{"compound": "SnIrS₄", "space_group": "P2/m, monoclinic", "method": "r2SCAN+rVV10", "remark": "metallic, and in good metals electrons carry most of the heat", "Pugh's ductility index (B/G)": 2.41, "longitudinal sound velocity [km/s]": 3.78, "sound velocity v_T (shear mode) [km/s]": 1.95, "v_m [km/s]": 2.19, "characteristic Debye temperature Θ [K]": 238, "minimum lattice thermal conductivity [W/mK]": 0.57}
{"compound": "Au₄AlSn", "space_group": "C2/m, monoclinic", "method": "r2SCAN meta-GGA", "unscreened free-carrier plasma energy ħω_p [eV]": 6.64, "minimum unscreened plasma energy over polarizations [eV]": 5.97, "position of the lowest plasmon resonance [eV]": 10.36, "−ε′/ε″ (633 nm)": 0.82, "percentage of solar radiation absorbed by an opaque slab [%]": 25, "visible light transmittance of a 10 nm film [%]": 21}
{"compound": "CsFeAlH₆", "space_group": "P312, trigonal", "method": "r2SCAN meta-GGA", "Cs 5p orbital occupancy per atom": 5.9, "centroid of the occupied Cs 5p PDOS (E_VBM = 0) [eV]": -9.56, "Fe 3d orbital occupancy per atom": 7.2, "centroid of the occupied Fe 3d PDOS (E_VBM = 0) [eV]": -0.90, "Al 3p orbital occupancy per atom": 1.8, "centroid of the occupied Al 3p PDOS (E_VBM = 0) [eV]": -4.51}
{"compound": "InAs(110) (F-43m) with an InGaAs₂(100) (P-4m2) [zincblende (110)] overlayer", "method": "HSE06 hybrid DFT", "remark": "not checked against measurements", "valence band offset ΔE_v (positive if lower in the substrate) [eV]": 0.03, "conduction band offset ΔE_c (positive if lower in the substrate) [eV]": 0.33}
{"compound": "MgAg₄P₂", "space_group": "P4₂/mnm, tetragonal", "method": "MACE-MPA-0 (machine-learned potential)", "G_H [GPa]": 16.82, "E_VRH [GPa]": 46.52, "elastic stiffness c11 [GPa]": 89.36, "elastic stiffness c12 [GPa]": 53.45, "elastic stiffness c13 [GPa]": 54.13, "elastic stiffness c33 [GPa]": 94.00}
{"compound": "C₉H₁₀O₂", "space_group": "P2₁, monoclinic", "method": "r2SCAN+rVV10 shifted to the HSE06 gap", "long-wavelength refractive index": 1.71, "high-frequency dielectric constant": 2.92, "n(589 nm)": 1.74, "double refraction at long wavelengths": 0.177, "birefringence Δn at 589 nm": 0.200, "V_d": 29}
{"compound": "Mg3Ni4In2", "space_group": "P-3m1", "method": "r2SCAN meta-GGA", "EFG tensor eigenvalue V_zz for In [×10²¹ V/m²]": 2.48, "EFG asymmetry parameter η at the In site": 0.00, "absolute value of eQV_zz/h at the indium nucleus [MHz]": 46.3, "highest In NQR frequency [MHz]": 7.72}
{"compound": "Li6Ho(BO3)3", "space_group": "P21/c", "system": "Ho on Li's site, site 4e at 0.43 0.0 0.32, in the growth that favours it most", "method": "r2SCAN with HSE06 band edges", "remark": "further charges may be stable", "energy of formation for net charge +2 with the electron chemical potential at the VBM [eV]": -5.47, "energy of formation for net charge 0 with the electron chemical potential at the VBM [eV]": 4.69, "energy of formation for net charge -1 with the electron chemical potential at the VBM [eV]": 10.64, "energy of formation for net charge -2 with the electron chemical potential at the VBM [eV]": 16.50}
{"compound": "SrMg2CrN4", "space_group": "Pmn21", "system": "at 300 K", "method": "r2SCAN meta-GGA", "3rd-order/2nd-order force ratio in percent for thermal displacements with classical statistics": 15, "four-phonon scattering as a percentage of all scattering of heat-carrying phonons": 4, "coherences' conductivity κ_C as a percentage of total lattice thermal conductivity": 4}
{"compound": "HfTaWMo", "space_group": "Pmmm, orthorhombic", "method": "PET-MAD-S 1.6 (machine-learned potential)", "remark": "without LO-TO splitting", "highest phonon wavenumber at q = 0 (without LO–TO splitting) [cm-1]": 207}
{"compound": "Ta₂V₀.₇₅Cr₀.₂₅O₆", "space_group": "P4₂/mnm, tetragonal", "system": "random-alloy phase", "method": "HSE06 hybrid DFT", "calculated E_g [eV]": 1.47}
{"compound": "Sc4AuGeC2", "space_group": "P-6m2", "method": "r2SCAN meta-GGA", "Sc 3d orbital occupancy per atom": 1.7, "Au 5d orbital occupancy per atom": 9.7, "occupied Au 5d band centre relative to E_F [eV]": -4.95, "Ge 4s orbital occupancy per atom": 1.6, "occupied Ge 4s band centre relative to E_F [eV]": -8.09, "Ge 4p orbital occupancy per atom": 3.0}